DFT results

double perovskite Ca$_3$WO$_6$(10$\bar{1}$)/cubic CdS(110)
functional: r2SCAN+rVV10 with HSE06 band edges
valence offset (film less substrate): -1.36 eV
conduction offset (film less substrate): 1.15 eV

YRh2Zn3 in P6/mmm
functional: vdW-DF-cx
volume: 16.3 Å³ per atom

rhombohedral Cs$_2$NpTa$_3$O$_{12}$ in R$\bar{3}$m, 237Np Mössbauer spectrum
functional: r2SCAN meta-GGA
isomer shift against NpAl2 (Np): -83 mm/s
quadrupole coupling (Np): 5.01 mm/s
field gradient Vzz (Np): 2.56 ×10²¹ V/m²
field gradient's asymmetry (Np): 0.00

orthorhombic KMnCl$_3$ in Pnma
functional: r2SCAN+U
largest spin moment within a sphere: 4.44 μB
mean spin splitting in the top 1 eV of filled states: 0.002 eV
mean spin splitting in the bottom 1 eV of empty states: 0.00 eV
best other order less best altermagnet: 0.0 meV per magnetic atom
experiment: ordered moment = 3.78 μB (β, for Mn, spiral magnetic structure)